Calculated properties

Within r²SCAN+rVV10, monoclinic Cu2HgSiTe3Se (Cm) is found to have a bulk modulus K of 59 GPa.